Calculations on PtBe (P6₃/mmc, No. 194) with DFT-r2SCAN yield a net magnetic moment of 0.00 μB per formula unit.
With DFT-r2SCAN, we obtain for Ti2AlSi3 (Amm2) a net magnetic moment of 0.00 μB per formula unit.
With r²SCANh, we obtain for PbCu₂O₄ (I4₁/a, No. 88) a net magnetic moment of 0.00 μB per formula unit.
With r²SCAN+rVV10, we obtain for Cs₅InTe₄ (I222, No. 23) a net magnetic moment of 0.00 μB per formula unit.